Calculated properties

As1 Bi1 Ge1 Hg1 (R3m, rhombohedral) was studied in LDA, where its volume of the unit cell (hexagonal axes, Z = 3) equals 350.0 Å³.
pyrochlore indium germanate was studied in r2SCAN+D3(BJ), where its volume of the unit cell (88 atoms) equals 916.8 Å³.
Within AM05, N2 W1 Zr1 (Imm2, orthorhombic) is found to have a unit cell volume of 87.21 Å³ and a number of atoms in the cell of 8.
normal spinel magnesium aluminate was studied in r²SCAN, where its cell volume (Z = 8) equals 528.6 Å³.
Ag1 Co2 Hf2 (P4/mbm, tetragonal) was studied in PBEsol, where its cell volume V equals 154.9 Å³, its number of atoms in the cell equals 10 and its volume per atom equals 15.49 Å³.
Within HSE06, Au1 B4 Ba2 Ir2 Rh1 (C222, orthorhombic) is found to have a unit cell volume of 353.1 Å³, a number of formula units Z of 2 and a volume per atom of 17.65 Å³.
Within GAM, HfFeB4 (Cmmm) is found to have a unit cell volume (Z = 4) of 196.0 Å³ and a volume per atom of 8.166 Å³.
Rh4 V1 Zn5 (Cmmm, orthorhombic) was studied in r²SCAN, where its conventional cell volume (20 atoms) equals 267.2 Å³.
Within PBEsol, bixbyite lanthanum oxide is found to have a unit cell volume of 1436 Å³ and a number of atoms in the cell of 80.
Within r2SCAN+D3, Ba4 Na1 O12 Sb3 (Im$\bar{3}$m, cubic) is found to have a volume of the conventional unit cell (40 atoms) of 565.2 Å³.
Ba$_2$AlTaO$_6$ (barium aluminum tantalate) (P4/mmm, tetragonal) was studied in PBEsol, where its cell volume V (Z = 1) equals 127.1 Å³ and its volume per atom equals 12.71 Å³.
Ba1 F1 In1 Te2 (P4/mmm, tetragonal) was studied in LDA, where its unit cell volume (Z = 1) equals 141.4 Å³.
Within PBEsol, CoNbO3 (R-3) (remark: not the ground state) is found to have a conventional cell volume (hexagonal axes) of 317.3 Å³ and a number of atoms in the cell of 30.
Pt2Te3S (C2/m) was studied in r2SCAN+rVV10, where its cell volume V equals 625.7 Å³ and its number of formula units Z equals 4.
Al1 Mo1 (C2/m, monoclinic) was studied in vdW-DF, where its volume of the conventional unit cell (Z = 6) equals 191.6 Å³.
Ba1 Ca1 Se4 Sr2 (Cmmm, orthorhombic) was studied in PBEsol, where its volume of the conventional unit cell equals 477.6 Å³, its number of formula units Z equals 2 and its volume per atom equals 29.85 Å³.
Cu2 Pd1 Sb2 (P6$_3$/mmc, hexagonal) was studied in r2SCAN+rVV10, where its conventional cell volume equals 183.1 Å³ and its number of atoms in the cell equals 10.
Ge1 O8 Si3 (Cmmm, orthorhombic) was studied in PBEsol, where its volume of the conventional unit cell equals 197.5 Å³ and its number of formula units Z equals 2.
N3 Nb2 Ta4 (Cm, monoclinic) was studied in MACE-MPA-0 (machine-learned potential), where its unit cell volume equals 245.6 Å³, its number of atoms in the cell equals 18 and its volume per atom equals 13.64 Å³.
C3 Pb1 Ti4 (P6$_3$/mmc, hexagonal) was studied in PBEsol, where its cell volume V equals 199.8 Å³ and its number of atoms in the cell equals 16.
Within PET-MAD-S 1.6 (machine-learned potential), Al2 As2 Ga3 N3 (C2, monoclinic) is found to have a cell volume V (Z = 2) of 297.3 Å³.
Within MACE-MPA-0 (machine-learned potential), ordered PbZr$_{0.5}$Ti$_{0.5}$O$_3$ (P4mm, tetragonal) is found to have a unit cell volume of 146.8 Å³, a number of atoms in the cell of 10 and a volume per atom of 14.68 Å³.
Within PET-OMat-S (machine-learned potential), Cu4 Lu1 Pt1 (F$\bar{4}$3m, cubic) is found to have a unit cell volume of 340.2 Å³ and a number of formula units Z of 4.
Within PBE, ZrNb2TiSi4 (Pmm2) is found to have a volume of the unit cell of 129.4 Å³ and a number of formula units Z of 1.
Y4ZrSc3P4 (C2/m) was studied in PBEsol, where its unit cell volume (24 atoms) equals 481.8 Å³.
Within rVV10, Pt1 S3 Se5 Sn3 (P3m1, trigonal) is found to have a cell volume of 292.2 Å³ and a number of formula units Z of 1.
MnSi$_2$ (manganese disilicide) (Fm$\bar{3}$m, cubic) was studied in OFR2, where its volume of the conventional unit cell (12 atoms) equals 165.7 Å³.
Within SevenNet-l3i5 (machine-learned potential), Ga2Ti2O7 (C2/m) is found to have a conventional cell volume (22 atoms) of 272.7 Å³ and a volume per atom of 12.40 Å³.
Within HSE06, Ga1 In3 P2 Sb2 (C2, monoclinic) is found to have a unit-cell volume of 455.0 Å³ and a number of formula units Z of 2.
Within r²SCAN, ordered Sc$_{0.25}$In$_{0.5}$Al$_{0.25}$N (P2/m, monoclinic) is found to have a conventional cell volume of 90.47 Å³ and a number of atoms in the cell of 8.
As4 Li7 Nb1 (C2/c, monoclinic) was studied in PET-OMat-S+D3(BJ) (machine-learned potential), where its volume of the unit cell equals 838.6 Å³ and its number of atoms in the cell equals 48.
Co1 Fe1 Ni2 (F$\bar{4}$3m, cubic) was studied in r²SCAN, where its volume of the unit cell equals 176.2 Å³ and its number of atoms in the cell equals 16.